Calculated properties

| Compound | Space group | Functional | Result | experimental value |
|---|---|---|---|---|
| CaY2Zn | P4mm | DFT (r2SCAN) | distance to the convex hull 88 meV/atom; cohesive energy E_c 3.07 eV/atom; DOS(E_F) 0.80 per eV per atom; bare Sommerfeld coefficient 7.52 mJ/(mol K²); ρ_calc 3.95 g/cm³ | - |
| cubic Na2S | - | PET-OMAD-S (machine-learned potential) | isotropically averaged linear thermal expansion coefficient (TEC) at 300 K 32.09 ppm/°C; Gruneisen gamma at 300 K 1.606; C_p(300 K) 73.98 J/(mol K); 298.15 K entropy 97.56 J/(mol K) | heat capacity 82.8 J/(mol K) (298 K), standard entropy 23.4 cal/(mol K) (298 K) |